PET-OMAD-S (machine-learned potential) run on PVO4 in I41/a, tetragonal finished: volume of the conventional unit cell (Z = 4) = 208.1 Å³
r2SCAN meta-GGA run on silver iron sulfide (AgFeS2) in I-42d, tetragonal finished: volume of the conventional unit cell (Z = 4) = 332.3 Å³
DFT (PBEsol) run on FePt5 in C2/m, monoclinic (remark: doubtful: the run may have ended in a false, metastable or unconverged electronic or spin state) finished: conventional cell volume (Z = 2) = 170.8 Å³
r²SCAN+U run on Y3Al3Mo2O12 in Ia-3d, cubic finished: volume of the unit cell = 1894 Å³, number of atoms in the cell = 160
r2SCAN meta-GGA run on anti-Ruddlesden-Popper Ca4Sb2O finished: unit cell volume (Z = 2) = 359.9 Å³
PET-OMAD-S (machine-learned potential) run on Pb2SSe in P3m1, trigonal finished: cell volume = 133.0 Å³, number of formula units Z = 1
DFT (PBEsol) run on Ge3Si11 in R3m, rhombohedral finished: conventional cell volume (hexagonal axes) = 863.1 Å³, number of formula units Z = 3
r2SCAN meta-GGA run on Hf2MoFe5B2 in P4/mbm, tetragonal finished: cell volume (Z = 2) = 231.4 Å³
r2SCAN meta-GGA run on Ca2NdAlO5 in P4mm, tetragonal finished: cell volume = 111.9 Å³, number of atoms in the cell = 9
DFT (PBEsol) run on In3Al2N4As in R3m, rhombohedral finished: volume of the conventional unit cell (hexagonal axes, Z = 3) = 466.7 Å³
PET-MAD-S 1.6 (machine-learned potential) run on Rb4In4Po3Te in Cm, monoclinic finished: cell volume V = 984.8 Å³, number of formula units Z = 2
BEEF-vdW run on Ag2CdPbO4 in I-42m finished: unit cell volume = 291.9 Å³, number of formula units Z = 2